Within DFT-r2SCAN, inverse perovskite AlSc₃N is found to have a D_calc of 3.42 g/cm3, an energy relative to the most stable decomposition products of -81 meV/atom, a cohesive energy (E_coh) of 5.29 eV atom⁻¹ and a N(E_F) of 0.48 per eV per atom.